First-principles data

Compound  Symmetry  Method  Remark  Result
BaMgIrSi  #129  DFT (r2SCAN)  -  imaginary dielectric function ε_2 (interband only) at 3 eV 8.4; imaginary dielectric function ε_2 (interband only) at 5 eV 4.3
CaMg3Cu  #65  DFT (r2SCAN)  -  imaginary dielectric function ε_2 (interband only) at 3 eV 3.8; imaginary dielectric function ε_2 (interband only) at 5 eV 2.6
Ba3Ca4H12Cl2  #174  hybrid DFT (HSE06)  -  theoretical band gap 3.88 eV
Ti2MnCo  #123  DFT (r2SCAN)  -  net magnetization 0.08 μB/atom
CaLa2AlO  #123  DFT (r2SCAN)  -  B_0 65 GPa
K2MgGeTe4  #121  hybrid DFT (HSE06)  -  theoretical direct band gap 1.43 eV; theoretical fundamental gap including spin–orbit effects 1.19 eV; theoretical lowest direct energy gap with spin–orbit effects 1.41 eV
Ag2Au3  P4/m  DFT (r2SCAN)  -  imaginary dielectric function ε_2 (interband only) at 0.5 eV 43; imaginary dielectric function ε_2 (interband only) at 0.75 eV 17; imaginary dielectric function ε_2 (interband only) at 1 eV 13; imaginary dielectric function ε_2 (interband only) at 1.25 eV 6.2; imaginary dielectric function ε_2 (interband only) at 1.5 eV 3.1; imaginary dielectric function ε_2 (interband only) at 2 eV 1.3
GaN channel with an amorphous Hf2Sc2O7 dielectric  -  r2SCAN with hybrid band edges  a learned potential made the glass  VBO (hole barrier) 1.027 eV